r2SCAN+D3(BJ) run on ordered GaSe0.75S0.25 [P63mc], biaxial ε_∥ = -1.2%, (0001) plane finished: strain energy = 2.880 meV/atom, mean in-plane stress σ_∥ (positive = tensile) = -1.649 GPa
r²SCAN run on BaCaPb [Pnma], biaxial ε_∥ = -1.5%, (100) plane finished: strain energy = 3.748 meV/atom, mean in-plane stress σ_∥ (positive = tensile) = -0.942 GPa
MACE-MPA-0 (machine-learned potential) run on Pd, uniaxially strained by -1.6% along [111] finished: strain energy = 2.415 meV/atom, uniaxial normal stress (compression negative) = -3.123 GPa
PBEsol0 run on Ga5N3As2 [R3m], biaxial ε_∥ = -1%, (10-10) plane finished: strain energy = 2.402 meV/atom, mean in-plane stress σ_∥ (positive = tensile) = -2.456 GPa
GGA-PBEsol run on B6PBi3Sb2 [P3m1], uniaxially strained by +2.4% along [1-100] finished: strain energy = 5.486 meV/atom, uniaxial normal stress (compression negative) = 4.157 GPa
SevenNet-0+D3(BJ) (machine-learned potential) run on CdHOBr [P63mc], +4.5% biaxial (0001) strain at constant perpendicular cell length finished: strain energy = 21.49 meV/atom, mean in-plane stress σ_∥ (positive = tensile) = 4.230 GPa
PET-OMat-S+D3(BJ) (machine-learned potential) run on Ta4Os2NiPdSn4 [I-4], biaxial ε_∥ = -1.5%, (001) plane finished: strain energy = 6.834 meV/atom, mean in-plane stress σ_∥ (positive = tensile) = -3.830 GPa
r²SCAN run on In2Al3PAs4 [I-4m2], [001], [100] shear strain component = +2.4% finished: strain energy = 2.154 meV/atom, τ = 1.178 GPa
LDA run on Ba2SrCl6 [P-62m], [1-100], [0001] shear strain component = +3% finished: strain energy = 1.734 meV/atom, τ = 0.719 GPa
HSE run on GaAl3N3As [P3m1], -1.6% biaxial strain in the (0001) plane (remark: doubtful) finished: strain energy = 6.320 meV/atom
GGA-PBEsol run on ordered AlP0.5Sb0.5 [P-4m2], biaxial ε_∥ = -2%, (110) plane finished: strain energy = 6.461 meV/atom, mean in-plane stress σ_∥ (positive = tensile) = -2.133 GPa
r2SCAN+D4 run on Ba2HgO2Br2 [C2/m], uniaxially strained by -1.2% along [001] finished: strain energy = 0.512 meV/atom, uniaxial normal stress (compression negative) = -0.525 GPa
MACE-MPA-0 (machine-learned potential) run on TiAs [P-6m2], -3% biaxial strain in the (0001) plane finished: strain energy = 10.32 meV/atom, mean in-plane stress σ_∥ (positive = tensile) = -3.338 GPa
r2SCAN+D4 run on ordered InAs0.4Sb0.6 [Imm2], biaxial ε_∥ = -1.5%, (001) plane finished: strain energy = 3.169 meV/atom, mean in-plane stress σ_∥ (positive = tensile) = -1.074 GPa
HSE run on Cu4AgAl5 [P4/mmm], +2.4% uniaxial strain along [110] (remark: doubtful) finished: strain energy = 3.674 meV/atom
PET-OMAD-S (machine-learned potential) run on Pd5AuAgIn5 [Cm], biaxial ε_∥ = +1%, (100) plane finished: strain energy = 2.090 meV/atom, mean in-plane stress σ_∥ (positive = tensile) = 1.659 GPa
AM05 run on simple cubic Si, biaxial ε_∥ = +2.25%, (001) plane (remark: doubtful: the k-mesh, or the interpolation on it, may be too coarse) finished: strain energy = 15.34 meV/atom, mean in-plane stress σ_∥ (positive = tensile) = 5.886 GPa